Computed values

* InGa<sub>2</sub>AlS<sub>6</sub> [C2/c, #15]: r²SCAN+SOC undoped Seebeck coefficient with scattering by density of states (900 K) -931 μV/K
* Zr<sub>3</sub>NbFe<sub>8</sub> [P-4m2, #115], (110) surface plane: r²SCAN+rVV10 surface energy 2.82 J/m2